Calculated properties

Formula & Symmetry & Theory & Remark & Result \\
\hline
V4NF5 & C2 & r2SCAN+U & - & cell volume (20 atoms) 243.8 Å³ \\
Mo3Te2Se4 & P-6m2 & r2SCAN+rVV10 & - & cell volume (Z = 1) 205.9 Å³ \\
HfW3Mo2N6 & P-3m1 & MACE-MPA-0 (machine-learned potential) & - & cell volume (Z = 1) 124.1 Å³; volume per atom 10.34 Å³ \\
UCo4B & P6/mmm & PBEsol & doubtful & cell volume 136.7 Å³; number of formula units Z 2; volume per atom 11.39 Å³ \\